Simulation summary

monoclinic Sr4Cu3AgZn2 (No. 8) | BEEF-vdW | unit cell volume: 529.6 Å³ | number of formula units Z: 2 | volume per atom: 26.48 Å³